Sr2PtBON in P4/nmm / r2SCAN+rVV10 / cell volume: 187.1 Å³ / number of formula units Z: 2
BaZn2Si in Cmcm, orthorhombic / GGA-PBEsol / cell volume (16 atoms): 352.3 Å³
HoPd5As in P4/mmm, tetragonal / r²SCAN / cell volume (Z = 1): 117.1 Å³
Cu3N in Pm-3m, cubic / r2SCAN+rVV10 / cell volume (Z = 1): 53.76 Å³
Ir3Pd5 in P4/mmm, tetragonal / r²SCAN / cell volume: 117.3 Å³ / number of formula units Z: 1 / volume per atom: 14.66 Å³
Y3AlN in Pm-3m, cubic / HSE / cell volume (Z = 1): 107.9 Å³
NbSnSe2Te2 in P2/m, monoclinic / PBE+D3(BJ) / cell volume: 158.6 Å³ / number of formula units Z: 1
In2AlP2As in P3m1, trigonal / GFN1-xTB (tight binding) / cell volume (Z = 1): 148.7 Å³
SbBP2 in P3m1, trigonal / SCAN / cell volume: 148.6 Å³ / number of formula units Z: 2
PbSnO3 in P4mm / GGA-PBE (remark: doubtful) / cell volume: 70.86 Å³ / number of atoms in the cell: 5
Zr4Mo3Re3Tc2 in R-3m / r²SCAN / cell volume (hexagonal axes, 36 atoms): 634.0 Å³
MoS2 in P-6m2 / r2SCAN+rVV10 / cell volume: 59.25 Å³ / number of atoms in the cell: 3